formula; symmetry; system; method; remark; work function [eV]
rhombohedral Co2Fe2Ge (0001); R-3m; top layer Co, then Fe; r²SCAN; -; 4.52
Cr3N2; R-3c; (01-12) surface, ending in Cr over N; r²SCAN; -; 3.78
tetragonal Al2BaGe2 (101); I4/mmm; top layer Ge, then Al; r²SCAN; -; 4.23
rhombohedral Sc2GeTe (10-17); R-3m; -; r²SCAN; -; 4.47
Sc2TiMnSi2; P-4m2; (001) surface, 14.1 Å film; r²SCAN; doubtful; 2.95
rhombohedral VTa3Sr4O12 (0001); R-3; -; r²SCAN; -; 2.96
triclinic Fe13Si2 (100); P-1; -; r²SCAN; -; 4.13
orthorhombic Pd2Te (010); Pnma; -; r²SCAN; -; 4.67
Heusler GaHfNi2 (110); -; top layer GaHfNi2, then GaHfNi2; r²SCAN; -; 4.12
rhombohedral NiCa4O6 (10-11); R-3c; top layer half a layer of Ni, then O; r²SCAN+U; -; 5.45
tetragonal Al4Ni (110); I4/mmm; thickness t = 7.8 Å; SOGGA; -; 4.52
monoclinic Ni4Ge3Si (001); P2_1/m; top layer Ge, then Ni and Ni; r²SCAN; -; 4.54
orthorhombic GaPdAgO4 (101); Imma; top layer half a layer of Ga, then Ag; r²SCAN; -; 5.20
V10Si6C; P-31m; (0001) surface, ending in half a plane of V over V3Si3; r²SCAN; -; 3.68
cubic AuScSi (100); F-43m; -; r²SCAN; -; 3.86
La3Co; Pnma; (100) surface, 10.4 Å film; PBEsol; -; 3.09